We ran r²SCAN+rVV10 on a Cr$_{3}$C(001)/calcium oxide (100) stack (remark: this method failed a lab check: work of separation) and found that its work of interfacial separation is 1.27 J/m2. When BaCoCu$_{2}$Se$_{4}$ [#40] is calculated with r²SCAN, the shear modulus of elasticity is 15.3 GPa, the Young's modulus is 41.5 GPa, the Poisson's ratio is 0.35, the ρ is 5.41 g/cm³, the bulk modulus B is 46.5 GPa and the Ranganathan–Ostoja-Starzewski anisotropy index is 0.19. When tungsten dioxydifluoride (WO$_{2}$F$_{2}$) [#63] is calculated with r²SCAN+rVV10, the distance to the convex hull is 0.0 meV per atom, the cohesive energy E$_{c}$ is 5.81 eV atom⁻¹, the ρ is 6.78 g/cm³ and the ΔE$_{f}$ with SOC is -2.628 eV atom⁻¹. We ran r²SCAN + SOC on AsCl$_{6}$HRb$_{2}$ [#8] and found that its VB spin splitting is 8 meV, its spin splitting Δ$_{CB}$ is 0.00 meV and its k-linear conduction-band spin-splitting coefficient is 0.05 eV Å. We ran HSE06 on RbKH2I4 [I222] and found that its E$_{form}$ is -0.88 eV atom⁻¹. When mobile holes (h⁺) in AuCaSb [#186] is calculated with r²SCAN + SOC (remark: The undoped crystal's own electrons and holes change the coefficient by 10 μV/K or more up to 10²⁰ per cm³ at 300 K, up to 10²⁰ at 600 K and up to 10²⁰ at 900 K, and the second set's often at heavier doping and lower temperature too. Those values, of which some even have their sign reversed, hang on the overlap, and on giving electrons and holes the same relaxation time. r2SCAN can close a real gap), the thermopower at 900 K for a doping level of 1e+18 cm⁻³ is -22 μV/K, the thermopower at 900 K for a doping level of 1e+19 cm⁻³ is -18 μV/K and the thermopower at 900 K for a doping level of 1e+20 cm⁻³ is 21 μV/K. When Cd$_{5}$Se$_{8}$Sn$_{3}$ [#166] ((0001) biaxial strain, ε = -1.5%) is calculated with optPBE-vdW, the density of states within about 0.4 eV of the Fermi energy is 0.158 states/eV per atom, the strain-induced change in total energy is 3.293 meV per atom and the avg. in-plane stress (+ = tension) is -1.290 GPa. We ran PBEsol+DMFT on CdF$_{6}$Rh [#148] and found that its maximum PM-phase persistent d-shell moment is 0.916 μB and its instantaneous d-shell moment (maximum over sites) is 1.348 μB. We ran r²SCAN+D3 on Bi$_{2}$Mo$_{2}$O$_{9}$ [#14] (remark: D3 may have made this false; of the electrons alone, at long wavelengths) and found that its optical index n is 2.25 and its Δn is 0.0517. When Al$_{2}$Ge$_{2}$Sr$_{3}$ [#71] is calculated with r²SCAN, the mean phonon frequency ⟨ω⟩ for Sr atoms is 103 1/cm, the mean phonon frequency ⟨ω⟩ for Al atoms is 242 1/cm and the mean phonon frequency ⟨ω⟩ for Ge atoms is 128 1/cm. We ran r²SCAN with HSE06 band edges on the point defect Ni$_\text{Zn}$ in Ba$_{2}$Ge$_{2}$O$_{7}$Zn [#113] and found that its (+2/+1) charge transition level below the CBM is 4.99 eV, its (+1/0) charge transition level above the VBM is 2.03 eV, its (+1/0) charge transition level below the CBM is 3.01 eV, its (0/-1) charge transition level above the VBM is 4.94 eV and its (0/-1) charge transition level below the CBM is 0.10 eV. We ran r²SCAN+rVV10 on BiInS3 [Pnma] and found that its average second-order on-site IFC of Bi atoms is 106 N/m, its average second-order on-site IFC of In atoms is 123 N/m and its average second-order on-site IFC of S atoms is 106 N/m. We ran r²SCAN+rVV10 on C$_{14}$H$_{28}$N$_{2}$O$_{4}$ [#2] and found that its B/G ratio is 2.58, its longitudinal wave speed c$_{L}$ is 4.25 km s⁻¹, its shear sound velocity is 2.15 km s⁻¹, its mean acoustic wave velocity is 2.41 km s⁻¹, its Debye temp. is 359 K and its lower limit of lattice thermal conductivity is 1.2 W/(m·K). When Ag$_{3}$RbTe$_{2}$ [#164] is calculated with LDA, the static dielectric constant ε$_{0}$ is 8.5. We ran r²SCAN on BeFe$_{3}$Ta$_{2}$ [#166] and found that its shear modulus of elasticity is 109 GPa and its Young's modulus is 277 GPa. We ran r²SCAN+U on Fe$_{3}$MgO$_{12}$Sr$_{4}$ [#229] and found that its ε′(633 nm) is 5.9 and its ε″(633 nm) is 3.0.